[DFT (r2SCAN)] Ir5Pt3Ni2 (Cm), Cm order with 55% unlike pairs: density of states within about 0.2 eV of the Fermi energy = 1.208 states/eV per atom, energy relative to the Cm ordering with 52% unlike pairs = 27.54 meV per atom
[hybrid DFT (HSE06)] Hf4PtPd (P4/mmm), +2.4% uniaxial strain along [001], other dimensions held: density of states within about 0.2 eV of the Fermi energy = 0.466 states/eV per atom, stress along the uniaxial loading direction (positive for tension) = 3.667 GPa